{"formula": "orthorhombic ordered K0.75Na0.25Te", "sg": "Immm, no. 71", "xc": "r2SCAN+rVV10 shifted to the HSE06 gap", "computed onset above band gap [eV]": 2.21, "onset of direct absorption at 10 per μm [eV]": 3.13, "direct absorption at 589 nm [per μm]": 0.31, "efficiency of an ideal solar cell 0.5 μm thick by direct absorption [%]": 3.1}
{"formula": "monoclinic Sr2Hf3O8", "sg": "C2/m, no. 12", "case": "F substitutional on O (F(O)), Wyckoff 8j, x = 0.1, y = 0.22, z = 0.89", "xc": "r2SCAN with HSE06 band edges", "remark": "further charges may be stable", "unpaired electrons (charge +1)": 0.00, "unpaired electrons (charge 0)": 1}